tetragonal Cr1 Fe1 Mg1 O4 in P4₁22, no. 91 by r²SCAN+U => volume of the conventional unit cell 289.0 Å³, number of formula units Z 4
SrPdAs in P63/mmc by DFT (r2SCAN) => unit cell volume (6 atoms) 142.3 Å³
α-Ta2C in P-3m1 by DFT (PBEsol) => unit cell volume 40.89 Å³, number of atoms in the cell 3
tetragonal Al2 Rh1 Ru1 in P4/mmm, no. 123 by DFT (PBEsol) => cell volume V (4 atoms) 52.53 Å³, volume per atom 13.13 Å³
K2ZrWO6 in Fm-3m by DFT (r2SCAN) => unit cell volume 526.0 Å³, number of formula units Z 4
rhombohedral Cs3 Cu1 Pt2 in R-3c, no. 167 by DFT (PBEsol) => conventional cell volume (hexagonal axes) 1227 Å³, number of formula units Z 6
tetragonal Cd1 Pd20 Zn3 in I4/mmm, no. 139 by MACE-MPA-0 (machine-learned potential) => unit-cell volume 739.0 Å³, number of formula units Z 2
cubic Ga3 Ir4 Ti1 in Im-3m, no. 229 by DFT (r2SCAN) => conventional cell volume 225.4 Å³, number of formula units Z 2